We ran DFT (r2SCAN) on ScGa5As [Pmmm] and found that its conventional cell volume is 1437 Å³ and its number of formula units Z is 10.

We ran r2SCAN+U on Rb<sub>3</sub>LiFeMoO<sub>8</sub> [P3m1] and found that its unit cell volume (14 atoms) is 242.1 Å³.

When FeGa3 [P42/mnm] is calculated with PBE+D3, the unit cell volume is 249.6 Å³, the number of formula units Z is 4 and the volume per atom is 15.60 Å³.

When URhIn [P-62m] is calculated with DFT (PBEsol), the cell volume (Z = 3) is 180.4 Å³.